| crystal | symmetry | method | result |
|---|---|---|---|
| laurionite-type PbOHI | - | r²SCAN | C_V,m at 50 K 39.6 J/(mol K); C_V,m at 100 K 55.2 J/(mol K); C_V,m at 200 K 70.8 J/(mol K); C_V,m at 298 K 78.8 J/(mol K); C_V,m at 600 K 87.6 J/(mol K); C_V,m at 1000 K 91.2 J/(mol K) |
| CuRhZrY | F-43m, cubic | r²SCAN | convex hull distance ΔE_hull 106 meV/atom; crystal binding energy relative to isolated atoms 5.24 eV per atom; electronic DOS g(E_F) 0.73 per eV per atom; unrenormalised electronic heat capacity coefficient 6.84 mJ/(mol K²); crystallographic density D_x 7.63 g/cm3 |